According to DFT-r2SCAN, Ir1 Mg1 O6 Ru1 (P-31c) has an average phonon frequency ⟨ω⟩ of 391 cm⁻¹, a Debye characteristic temperature from the first moment of the phonon spectrum of 750 K, a maximum phonon gap width Δω_max of 12 cm⁻¹, a phonon zero-point energy E_ZP of 72.7 meV/atom and a constant-volume specific heat capacity at 298 K of 0.400 J/(g K).
According to r2SCAN+U, a (2 0 -1)-oriented surface of O9 Ti3 V2 (C2/c) (top layer O, then TiO, O and V2O, from the bulk band edges) has a surface IP of 5.89 eV.
According to DFT-r2SCAN, K3 O14 V5 (P31m) has a CBM effective mass of 2.10 m0.
At the DFT-r2SCAN level, Ag1 Au1 Zr6 (I4/mmm) shows a formation energy per atom of -0.19 eV atom⁻¹.
According to DFT-r2SCAN, Cd2 Cs1 H8 K3 (P-3m1) has an ab-plane hole mass of 3.0 m0 and a m_h* (∥ c) of 5.7 m0.
According to DFT-r2SCAN, O9 Rh2 Sr4 Ti1 (P321) has a Bader partial charge averaged over Sr sites of 1.61 e, a Bader partial charge averaged over Rh sites of 1.22 e, a Bader partial charge averaged over Ti sites of 2.20 e and a Bader partial charge averaged over O sites of -1.23 e.
At the r2SCAN+rVV10 level, C16H12Br2CuN8 (P-1) shows a ΔE_hull of 325 meV/atom, a cohesive energy of 4.97 eV atom⁻¹ and a theoretical density of 2.05 g/cm3.
At the DFT-r2SCAN level, N5 Sc6 (C2/m) shows a ratio of absorption cross-section to particle volume for a small sphere suspended in water at wavelengths of 400 to 700 nm of 12 μm²/μm³ and a ratio of absorption cross-section to particle volume for a small sphere suspended in water at wavelengths of 700 to 1350 nm of 13 μm²/μm³.